compound & symmetry & functional & result \\
\hline
InAl3P2Sb2 & Cmm2 & GGA-PBEsol & volume of the conventional unit cell 411.6 Å³; number of formula units Z 2; volume per atom 25.72 Å³ \\
Co4 Ga3 Ta1 & I4/mmm & r²SCAN & volume of the conventional unit cell 196.7 Å³; number of atoms in the cell 16; volume per atom 12.29 Å³ \\
PdAu8 & I4/mmm & GGA-PBEsol & volume of the conventional unit cell 300.5 Å³; number of atoms in the cell 18 \\
Mn1 Nb1 O6 Sr2 & I4/mmm & r2SCAN+U & volume of the conventional unit cell (20 atoms) 251.6 Å³; volume per atom 12.58 Å³ \\